DFT-r2SCAN predicts that BaLa2F8 (C2/m) has a quadrupole coupling size (La) of 36.8 MHz and a highest NQR line (La) of 7.89 MHz.